compound; symmetry; theory; remark; ratio of bulk to shear moduli (K/G); vl [km/s]; transverse elastic wave velocity vt [km/s]; vm [km/s]; Debye temp. [K]; theoretical minimum κL [W/(m K)]
Co1 O4 Zn2; No. 91; r²SCAN+U; -; 2.68; 6.82; 3.41; 3.82; 527; 1.6
SrNb7O9; P4/mmm; r²SCAN; metallic, and in good metals electrons carry most of the heat; 1.72; 7.52; 4.31; 4.78; 610; 1.6
Hf5Sb9; P4/n; r²SCAN; metallic, and in good metals electrons carry most of the heat; 1.83; 4.04; 2.27; 2.53; 260; 0.57
Cd2 Hg1 Mg1 Se4; No. 121; r²SCAN+rVV10; -; 3.62; 3.56; 1.60; 1.80; 177; 0.41
C11H16Cl2CuN4; P-1; r²SCAN+rVV10; -; 2.94; 4.20; 2.03; 2.28; 322; 1.0
Mg5 Se1 Te4; No. 156; r²SCAN+rVV10; -; 3.03; 3.95; 1.89; 2.13; 200; 0.43
Nb4FeP; P4/mcc; r²SCAN; metallic, and in good metals electrons carry most of the heat; 2.08; 6.29; 3.40; 3.80; 451; 1.2
Al2 As2 Ba1; No. 14; r²SCAN+rVV10; -; 1.58; 4.34; 2.54; 2.82; 284; 0.60
Ge1 Ir1 Se4; No. 12; r²SCAN+rVV10; metallic, and in good metals electrons carry most of the heat; 2.78; 3.15; 1.56; 1.75; 187; 0.45
Pd1 Pt1 Sr4; No. 123; r²SCAN; metallic, and in good metals electrons carry most of the heat; 2.61; 3.07; 1.55; 1.73; 160; 0.33
Cu5 Pd2 Rh1; No. 139; r²SCAN; metallic, and in good metals electrons carry most of the heat; 3.75; 4.83; 2.14; 2.42; 308; 0.93
ZnBeTe2; Pmn21; r²SCAN+rVV10; -; 1.75; 4.25; 2.42; 2.69; 274; 0.59
Pr2Zr2O7; Fd-3m; r²SCAN; -; 1.87; 6.97; 3.89; 4.33; 533; 1.4
Ba9 N2 Sn3; No. 164; r²SCAN; metallic, and in good metals electrons carry most of the heat; 1.38; 3.08; 1.87; 2.06; 185; 0.34
Co1 In3 Y4; No. 123; r²SCAN; metallic, and in good metals electrons carry most of the heat; 1.82; 4.22; 2.38; 2.64; 270; 0.59
Ba2 Cu2 O5; No. 33; r²SCAN; -; 2.34; 3.65; 1.90; 2.13; 247; 0.63
Au2 Mg8 Ru1; No. 71; r²SCAN; metallic, and in good metals electrons carry most of the heat; 2.07; 4.50; 2.44; 2.72; 305; 0.74
Ba2 O4 Y1; No. 139; r²SCAN; -; 2.16; 5.12; 2.74; 3.06; 345; 0.85
Mg1 P4; No. 14; r²SCAN; -; 1.52; 6.92; 4.10; 4.54; 500; 1.2
Al1 S5 Y6; No. 12; r²SCAN; metallic, and in good metals electrons carry most of the heat; 1.58; 5.88; 3.44; 3.82; 404; 0.90
Cr1 Se4 Te1; No. 10; r²SCAN+rVV10; metallic, and in good metals electrons carry most of the heat; 1.69; 3.33; 1.92; 2.13; 220; 0.48
Ba1 In4 La1 Sr2; No. 166; r²SCAN; metallic, and in good metals electrons carry most of the heat; 1.91; 3.20; 1.78; 1.98; 182; 0.36
Al3 Ge2 Ni1 Zr3; No. 189; r²SCAN; metallic, and in good metals electrons carry most of the heat; 1.89; 6.08; 3.39; 3.77; 438; 1.1
Au1 Pt1 Ti2; No. 123; r²SCAN; metallic, and in good metals electrons carry most of the heat; 2.34; 4.69; 2.45; 2.74; 323; 0.84